Ni2Pt3MnFe2 (Cmmm, No. 65) was studied in DFT (LDA) (remark: another spin order may be lower), where its total spin moment per formula unit equals 11.20 μB.
Ti2Rh6B (Fm-3m) was studied in DFT-PBE, where its total spin moment per formula unit equals 0.00 μB.
Within r2SCAN+rVV10, Sn5BaS6 (P21, No. 4) is found to have a total spin moment per formula unit of 0.00 μB.
Within r2SCAN+U, BaCo2P2O8 (P21/c, No. 14) is found to have a total spin moment per formula unit of 0.00 μB.
CoV2GeSb (P-6m2, No. 187) was studied in DFT (r2SCAN), where its total spin moment per formula unit equals 0.00 μB.
Within r2SCAN+rVV10, Mg2SiSb2Te (I-4m2, No. 119) is found to have a total spin moment per formula unit of 0.00 μB.
NaSnP (P3m1) was studied in r2SCAN+rVV10, where its total spin moment per formula unit equals 0.00 μB.
UAs (P63/mmc, No. 194) was studied in PBEsol+SOC, where its total spin moment per formula unit equals 2.36 μB.